First-principles data

[PET-OMat-S (machine-learned potential)] monoclinic GeSi5N8 (Pm, monoclinic): cell volume = 153.3 Å³, number of atoms in the cell = 14
[rev-vdW-DF2] B2 AlRu: cell volume = 26.74 Å³, number of atoms in the cell = 2
[DFT-HSE06] orthorhombic RuW2MoCN (Imm2, orthorhombic): cell volume (Z = 2) = 142.8 Å³
[MACE-MPA-0 (machine-learned potential)] tetragonal TiZrCaSrO6 (I-4, tetragonal): cell volume = 258.5 Å³, number of formula units Z = 2
[r²SCAN+rVV10] MnTa2S4 (P-3m1): cell volume (Z = 1) = 120.0 Å³
[HSE12] hexagonal Hf2Si (hafnium silicide) (P-62m, hexagonal): cell volume (Z = 3) = 170.6 Å³
[DFT-PBEsol] orthorhombic intermetallic Fe3Co3PdNi5 (Pmm2, orthorhombic): cell volume (12 atoms) = 132.8 Å³
[r²SCAN+D3(BJ)] monoclinic Nb2PdS4Se2 (C2/m, monoclinic): cell volume = 362.2 Å³, number of formula units Z = 2
[DFT-r2SCAN] PdSn4 (Ccce): cell volume = 483.9 Å³, number of formula units Z = 4
[PET-OMAD-S+D3(BJ) (machine-learned potential)] Zr2S3Se (P3m1): cell volume = 125.8 Å³, number of formula units Z = 1
[DFT-r2SCAN] triclinic CuGe12Si16P3 (P1, triclinic): cell volume (32 atoms) = 661.8 Å³
[DFT-PBEsol] rhombohedral KCa2InBr6 (potassium calcium indium bromide) (R3, rhombohedral): cell volume (hexagonal axes, Z = 3) = 1014 Å³, volume per atom = 33.80 Å³
[r²SCAN+D3(BJ)] orthorhombic AgCuNi2C8N8 (Amm2, orthorhombic): cell volume = 614.7 Å³, number of atoms in the cell = 40
[rev-vdW-DF2] HfMo2S8 (C2/m): cell volume (22 atoms) = 486.7 Å³, volume per atom = 22.12 Å³
[DFT-PBEsol] MnZn3 (Pm-3m) (remark: not the ground state): cell volume (4 atoms) = 52.15 Å³, volume per atom = 13.04 Å³
[HSE12] tetragonal Sn3Si5 (tin silicide) (I-42m, tetragonal): cell volume = 399.6 Å³, number of formula units Z = 2, volume per atom = 24.98 Å³
[DFT-PBE] orthorhombic MnAs (manganese arsenide) (Pnma, orthorhombic): cell volume = 114.1 Å³, number of formula units Z = 4, volume per atom = 14.26 Å³
[DFT-r2SCAN] ThCr2Si2-type Co2BaAs2 (I4/mmm, tetragonal): cell volume = 197.9 Å³, number of atoms in the cell = 10, volume per atom = 19.79 Å³
[r²SCAN+rVV10] orthorhombic CdInBr3 (cadmium indium bromide) (Pnma, orthorhombic): cell volume (20 atoms) = 600.8 Å³
[PET-OMAD-S (machine-learned potential)] tetragonal intermetallic Ag2Cu3 (P4/mmm, tetragonal): cell volume = 134.8 Å³, number of atoms in the cell = 10
[DFT-r2SCAN] orthorhombic TlPbI3 (thallium lead iodide) (Cmcm, orthorhombic): cell volume = 845.1 Å³, number of formula units Z = 4
[r²SCAN+rVV10] foordite (Nb2SnO6): cell volume (36 atoms) = 463.0 Å³, volume per atom = 12.86 Å³
[PET-OMat-S (machine-learned potential)] orthorhombic PdNiB2 (palladium nickel boride) (Pmn21, orthorhombic): cell volume = 74.93 Å³, number of atoms in the cell = 8
[DFT-PBEsol] tetragonal intermetallic Cr5Ir4 (I4/mmm, tetragonal) (remark: doubtful: two programs disagree under PBEsol): cell volume = 227.5 Å³, number of atoms in the cell = 18